DFT results

r2SCAN+U predicts that FeMgO4Sc (No. 160) has a unit cell volume (hexagonal axes, Z = 3) of 240.0 Å³ and a volume per atom of 11.43 Å³.

MACE-MPA-0 (machine-learned potential) predicts that AlCu2Pt (No. 225) has a cell volume (Z = 4) of 216.5 Å³.

PBEsol predicts that BaP (No. 71) has a conventional cell volume (8 atoms) of 269.9 Å³.

r2SCAN+rVV10 gives SeSiTi (No. 129) a volume of the conventional unit cell of 97.44 Å³ and a number of atoms in the cell of 6.

PET-OMat-S (machine-learned potential) predicts that Cu3Mo (No. 187) has a volume of the conventional unit cell (Z = 1) of 52.25 Å³ and a volume per atom of 13.06 Å³.

PBEsol predicts that GaTi3Zn2 (No. 123) has a cell volume (6 atoms) of 89.40 Å³.

r²SCAN gives Ga3SnZn2 (No. 63) a volume of the conventional unit cell (Z = 4) of 443.8 Å³ and a volume per atom of 18.49 Å³.

HSE06 predicts that YSeF (P4/nmm) has a unit cell volume (Z = 2) of 127.7 Å³.